| Formula | Symmetry | Functional | Result |
|---|---|---|---|
| RhCu5Al6 | Cmmm, no. 65 | r2SCAN meta-GGA | 4d orbital population per Rh atom (occupied states) 8.6; Rh 4d-band center vs. EF (occupied states) -3.61 eV; 3d orbital population per Cu atom (occupied states) 9.7; Cu 3d-band center vs. EF (occupied states) -4.43 eV; 3p orbital population per Al atom (occupied states) 2.5; Al 3p-band center vs. EF (occupied states) -4.76 eV |
| BaRh | Cmcm | r2SCAN meta-GGA | 5p orbital population per Ba atom (occupied states) 6.0; Ba 5p-band center vs. EF (occupied states) -13.76 eV; 4d orbital population per Rh atom (occupied states) 8.6; Rh 4d-band center vs. EF (occupied states) -2.05 eV |
| Zr2Se3 | P-31c | r2SCAN meta-GGA | 4d orbital population per Zr atom (occupied states) 2.9; 4p orbital population per Se atom (occupied states) 4.5; Se 4p-band center vs. EF (occupied states) -4.08 eV |